Formula, Theory, Result
ZnSe(100) on NaHoS2(10-14), r2SCAN+rVV10, work of separation per unit area 0.807 J m-2; d_min (film–substrate) 2.37 angstrom; interfacial dipole 0.950 eV
"LiI(100) on CaAgAs(10-10), lattice match 2", r2SCAN+rVV10, work of separation per unit area 0.707 J m-2; d_min (film–substrate) 2.53 angstrom; interfacial dipole -0.187 eV
cubic CdSe(110) on As2Se3(010), r2SCAN+rVV10, work of separation per unit area 0.33 J m-2; d_min (film–substrate) 3.16 angstrom; interfacial dipole 0.41 eV
V3Si(111) on Cu(111), r2SCAN+rVV10, work of separation per unit area 3.47 J m-2; d_min (film–substrate) 2.45 angstrom; ΔΦ (V3Si relative to Cu) -1.00 eV
BaZrO3(100) on orthorhombic perovskite BaTiO3(100), r2SCAN+rVV10, work of separation per unit area 2.90 J m-2; d_min (film–substrate) 1.97 angstrom; interfacial dipole -3.27 eV
Cmcm Ta3N5(001) on R-3m CaCN2(01-12), r2SCAN+rVV10, work of separation per unit area 1.40 J m-2; d_min (film–substrate) 2.20 angstrom; interfacial dipole 1.02 eV
LaS(100) on Cr2AlC(10-10), r2SCAN+rVV10, work of separation per unit area 1.28 J m-2; d_min (film–substrate) 2.37 angstrom; ΔΦ (LaS relative to Cr2AlC) -2.43 eV
LaCu2(0001) on α-W(110), r2SCAN+rVV10, work of separation per unit area 3.98 J m-2; d_min (film–substrate) 2.52 angstrom; ΔΦ (LaCu2 relative to W) -0.64 eV